DFT results

- SrInO2(NO2) in P4bm: r2SCAN magnetic moment 0.00 μB/formula unit
- Nb5Pt3 in Fmmm, #69: r2SCAN magnetic moment 0.00 μB/formula unit
- CsAuO in Cmcm, #63: r2SCAN+rVV10 magnetic moment 0.00 μB/formula unit
- Sr5Si3H in I4/mcm, #140: r2SCAN magnetic moment 0.98 μB/formula unit